Calculated properties

Compound & Symmetry & Theory & Result \\
\hline
α-Ni$_{2}$ThP$_{2}$ & - & r²SCAN & G 59 GPa; Young's modulus (Y) 156 GPa \\
LaCu2GaGe & P4/nmm & r²SCAN & G 56.8 GPa; Young's modulus (Y) 143 GPa; Poisson's ratio ν 0.26; crystal density 7.50 g/cm3; modulus of hydrostatic compression 99.5 GPa; universal anisotropy factor A$_{U}$ 0.39 \\